Calculated properties

DFT-HSE06 run on Ti₂Mo₂C₃N [R3̄m] finished: calculated electronic band gap = 0.00 eV
DFT-HSE06 run on Ca₂PN₃ [Cmc2₁] finished: calculated electronic band gap = 3.55 eV
DFT-HSE06 run on Sr₃Th₂PuN₆ [C2/m] finished: calculated electronic band gap = 1.43 eV
DFT-r2SCAN run on YZr₂Pt₂CuSb₄ [Cc] finished: calculated electronic band gap = 0.60 eV